Calculations on SrMg2Hg2 (space group I4/mmm) (+2.4% biaxial strain in the (100) plane) with r2SCAN (remark: doubtful: the k-mesh, or the interpolation on it, may be too coarse) yield a D(E) averaged from about 0.2 eV below to about 0.2 eV above E_F of 0.531 states/eV per atom, an E_strained − E_unstrained of 1.351 meV atom⁻¹ and a direction-averaged in-plane stress σ_ip (positive for tension) of 0.017 GPa.
Calculations on tetragonal KAlF2Cl2 (space group P4/mmm) with PET-OMat-S (machine-learned potential) yield an elastic modulus C44 of 24.05 GPa, a Poisson's ratio (Voigt–Reuss–Hill average) of 0.243, a longitudinal acoustic velocity (polycrystalline average) of 6.042 km/s, a shear sound speed (polycrystalline) of 3.519 km/s and an elastic Debye temperature θ_D of 436.4 K.
With PBEsol, we obtain for tetragonal MnNi2Al (space group P4/mmm) a K_0 of 176 GPa.
With r2SCAN+rVV10, we obtain for monoclinic CuNb4Se8 (space group C2/m) a ħω_p (intraband, unscreened) of 2.10 eV, a smallest principal Drude plasma energy ħω_p of 0.89 eV, a lowest plasmon energy of 20.77 eV, a percentage of solar radiation absorbed by an opaque slab of 65 %, a visible light transmittance of a 10 nm film of 38 % and an energy width ΔE of the hyperbolic window of 0.00 eV.